Computed values

CaMgNp2O8 [No. 65]
functional: r2SCAN+U
zz component of the Ca electric-field-gradient tensor in its principal axis system: 3.32 ×10²¹ V/m²
electric field gradient asymmetry η at the calcium nucleus: 0.41
Ca NQCC (absolute value): 3.28 MHz
highest Ca NQR frequency: 0.690 MHz
zz component of the Mg electric-field-gradient tensor in its principal axis system: -0.27 ×10²¹ V/m²
electric field gradient asymmetry η at the magnesium nucleus: 0.87

ThMgAsN [No. 166]
functional: r2SCAN+SOC
spin-splitting energy ΔE (VB): 0.00 meV
VB spin-splitting coefficient α: 0.00 eV Å
magnitude of the conduction-band spin splitting: 0.00 meV
conduction-band spin-splitting coefficient α: 0.00 eV Å

Hf3SSeTe4 [No. 156]
functional: rev-vdW-DF2
calculated electronic band gap: 0.00 eV

NH4CsF2 [No. 62], hydrogen self-interstitial, assuming phase equilibrium with the bulk decomposition products
functional: r2SCAN with HSE06 band edges
defect formation energy at mid-gap: -0.13 eV